WSeTe (space group Pm) was studied in PET-MAD-S 1.6 (machine-learned potential) (remark: doubtful: it includes the strain energy of another functional's geometry), where its ΔH_f equals -0.33 eV atom⁻¹. Within DFT (LDA), the (0001) surface plane of VPd3 (space group P63/mmc) (8.8 Å thick film) is found to have a work function Φ of 5.18 eV. Within r2SCAN+rVV10, Nb3WSe8 (space group Cm) is found to have a N_4d(E_F) of Nb in states/(eV·Nb atom) of 0.39, a N_5d(E_F) of W in states/(eV·W atom) of 0.58 and a N_4p(E_F) of Se in states/(eV·Se atom) of 0.071. Within DFT-HSE06, substitutional Fe on the Ga site in Ag2Ga2Te3Se (space group C2) is found to have a (−/0) defect level above the top of the valence band of 0.28 eV and a (−/0) defect level below the bottom of the conduction band of 0.98 eV. Pd4Te (space group P-421c) was studied in DFT-r2SCAN, where its DOS at the Fermi level (SOC included) equals 0.40 per eV per atom. Ca2AgSbO6 (space group P21/c) was studied in DFT-HSE06, where its calculated band gap equals 2.53 eV. BaPdPtGa2 (space group I-4m2) was studied in DFT-r2SCAN, where its electron occupation of the 4s subshell per gallium atom equals 1.4, its occupied Ga 4s band center relative to the Fermi level equals -6.38 eV, its electron occupation of the 4p subshell per gallium atom equals 2.3 and its occupied Ga 4p band center relative to the Fermi level equals -2.78 eV. a-Ge26Te24Se50 (at.%) was studied in r2SCAN+rVV10 (remark: a learned potential made the glass; this method failed its lab check; its conductivities tend to be low), where its harmonic (Allen-Feldman) thermal conductivity at 100 K equals 0.121 W m-1 K-1, its harmonic (Allen-Feldman) thermal conductivity at 150 K equals 0.128 W m-1 K-1, its harmonic (Allen-Feldman) thermal conductivity at 200 K equals 0.131 W m-1 K-1, its harmonic (Allen-Feldman) thermal conductivity at 250 K equals 0.132 W m-1 K-1, its harmonic (Allen-Feldman) thermal conductivity at 400 K equals 0.134 W m-1 K-1 and its harmonic (Allen-Feldman) thermal conductivity at 500 K equals 0.134 W m-1 K-1.